First-principles data

Task: estimate the DFT (r2SCAN) result for AgAuAl (space group No. 187).
Answer: ρλ product along the least favorable axis 14.7 ×10⁻¹⁶ Ω m²

Task: estimate the DFT (r2SCAN) result for MnAu7 (space group I4/mmm).
Answer: volume scaling exponent of the magnetic moment 0.16 and bulk modulus B 147 GPa

Q: What does DFT (r2SCAN) give for SrCaSn₂O₆ (space group No. 26)?
A: The average Bader volume per Sr atom is 15.6 Å^3, the average Bader volume per Ca atom is 11.9 Å^3, the average Bader volume per Sn atom is 9.7 Å^3 and the average Bader volume per O atom is 13.6 Å^3.

Q: What does DFT (r2SCAN) give for MgZn₄SSe₄ (space group No. 119) (at the lattice parameters of CdZn₄SSe₄) (remark: without LO-TO splitting)?
A: The top zone-centre optical mode is 340 cm⁻¹.

Q: What does r2SCAN+rVV10 give for HfZrS₂Te₂ (space group No. 164) (ε_biax = +0.5% in the (0001) plane)?
A: The minimum optical phonon frequency ω_min at the Γ point (imaginary modes negative) is 25.26 cm⁻¹.

Q: What does DFT (r2SCAN) give for Sc₄O (space group No. 64)?
A: The NN Sc–O separation is 2.23 Å.

Task: estimate the DFT-PBEsol result for ZnAl₅ (space group No. 194) (wavelength: 633, thickness: 10).
Answer: volume-normalized absorption cross-section of a small spherical particle in water, averaged over λ = 400–700 nm 2.3 μm² per μm³, volume-normalized absorption cross-section of a small spherical particle in water, averaged over λ = 700–1350 nm 0.5 μm² per μm³ and mean imaginary relative permittivity ε″ due to interband transitions in the 800–2500 nm range 138.7

Task: estimate the DFT (r2SCAN) result for Sr₃WO₆ (space group No. 12).
Answer: electric field gradient V_zz at W -3.14 ×10²¹ V/m² and W-site field-gradient asymmetry parameter 0.65